Simulation summary

r²SCAN predicts that KPtF6 [R-3] has an unscreened free-carrier plasma energy ħω_p of 0.75 eV, a lowest unscreened intraband plasma energy over electric-field directions of 0.61 eV, a lowest plasmon energy of 0.72 eV, a transparency window width above the plasmon energy of 1.25 eV, a solar-weighted absorptance of an optically thick sample of 89 % and a visible transmittance T_vis at a film thickness of 10 nm of 82 %.